Computed values

Calculations on C15 CePt2 with B3LYP yield a formation energy per atom of -1.3 eV/atom.

With PET-OMat-S (machine-learned potential), we obtain for Cd4Au4In3Sn intermetallic in P-43m a formation energy per atom of -0.2 eV/atom.

With r2SCAN, we obtain for sodium lithium manganese hydride (Na2LiMnH6) in Fm-3m a formation energy per atom of -0.2 eV/atom.

Calculations on WMoCo3Al3 in Pmm2 with SevenNet-0 (machine-learned potential) yield a formation energy per atom of -0.2 eV/atom.